Within PBEsol, Fe7HfZr (Cm) is found to have a unit cell volume of 234.9 Å³ and a number of formula units Z of 2.
Lu3InO6 (R-3) was studied in SevenNet-0 (machine-learned potential), where its unit cell volume (hexagonal axes, 60 atoms) equals 833.2 Å³ and its volume per atom equals 13.89 Å³.
In2Ga2SSe3 (Cm) was studied in PBE+D3(BJ), where its unit cell volume equals 415.2 Å³, its number of formula units Z equals 2 and its volume per atom equals 25.95 Å³.
Within LDA, Al9Co2K (P6/mmm) is found to have a unit cell volume (Z = 1) of 201.3 Å³ and a volume per atom of 16.78 Å³.
Y2NH3 (I-42d) was studied in r2SCAN, where its unit cell volume equals 308.2 Å³ and its number of formula units Z equals 4.
La5Sn3 (P63/mcm) was studied in PBE, where its unit cell volume equals 551.7 Å³ and its number of atoms in the cell equals 16.
Within PBE, MnNb2Si6 (C222) is found to have a unit cell volume of 248.3 Å³ and a number of formula units Z of 2.
oxygen difluoride (OF2) (Pnma) was studied in rev-vdW-DF2, where its unit cell volume equals 181.9 Å³ and its number of atoms in the cell equals 12.
Within BLYP, AlGeNa (P4/nmm) is found to have a unit cell volume (Z = 2) of 136.2 Å³ and a volume per atom of 22.70 Å³.
Pt4GeSi3 (R3m) was studied in PBEsol, where its unit cell volume (hexagonal axes) equals 361.6 Å³ and its number of formula units Z equals 3.
Within SevenNet-l3i5 (machine-learned potential), MnZn12 (Im-3) is found to have a unit cell volume of 397.3 Å³ and a number of atoms in the cell of 26.
RbBiCoF6 (P3) was studied in r2SCAN+U, where its unit cell volume (Z = 1) equals 154.0 Å³.
Be2C2Mo (P63/mmc) was studied in r2SCAN, where its unit cell volume equals 80.70 Å³ and its number of atoms in the cell equals 10.
La2Mg6Si3 (P-62m) was studied in r2SCAN, where its unit cell volume (Z = 1) equals 254.2 Å³ and its volume per atom equals 23.11 Å³.
CeOs2 (Fd-3m) was studied in r2SCAN, where its unit cell volume (Z = 8) equals 437.5 Å³.
Al8Mo2Nb (C2/m) was studied in PBEsol, where its unit cell volume equals 333.4 Å³, its number of formula units Z equals 2 and its volume per atom equals 15.15 Å³.
Within AM05, Al2GaN4Sc (P-42m) is found to have a unit cell volume of 93.49 Å³ and a number of formula units Z of 1.
BVO (BiVO4) (Cmmm) was studied in PET-OMat-S (machine-learned potential), where its unit cell volume (Z = 2) equals 160.0 Å³.
Ni4SnU (F-43m) was studied in OFR2, where its unit cell volume equals 334.5 Å³, its number of formula units Z equals 4 and its volume per atom equals 13.94 Å³.
Within PBE, C4GeSi4Sn (Imm2) is found to have a unit cell volume of 262.0 Å³ and a number of formula units Z of 2.
BePbSb2 (I-42d) was studied in HSEsol, where its unit cell volume equals 451.2 Å³, its number of atoms in the cell equals 16 and its volume per atom equals 28.20 Å³.
CdO4Zn3 (P-4m2) was studied in PBEsol, where its unit cell volume equals 102.6 Å³ and its number of formula units Z equals 1.
Within r2SCAN, rhombohedral AlBiO3 (R3c) is found to have a unit cell volume (hexagonal axes, Z = 6) of 332.7 Å³ and a volume per atom of 11.09 Å³.
Within r2SCAN, NbO8TaY2 (C2) is found to have a unit cell volume of 295.1 Å³ and a number of formula units Z of 2.